DFT results

We ran r2SCAN+D3(BJ) on SrPbTeO6 (P312) and found that its electron effective mass m* is 0.44 m_0.
When Mn(H2PO4)2·2H2O (P21/c) is calculated with r2SCAN+U+rVV10, the electron effective mass m* is 0.50 m_0.
We ran r2SCAN on Ca3CrTa3N8 (R-3m) and found that its electron effective mass m* is 0.39 m_0.
We ran LDA on SrCa2MgO4 (Cmmm) and found that its electron effective mass m* is 0.59 m_0.
We ran TASK on Sn2Pb2SSe3 (P3m1) (at 1.5 GPa) and found that its electron effective mass m* is 0.23 m_0.
When Sm3AgSiS7 (P6_3) is calculated with r2SCAN, the electron effective mass m* is 0.98 m_0.
We ran r2SCAN on Be3Zn4S5Se2 (R3m) and found that its electron effective mass m* is 0.27 m_0.
We ran r2SCAN+rVV10 on Cs2CoS2 (Ibam) and found that its electron effective mass m* is 4.50 m_0.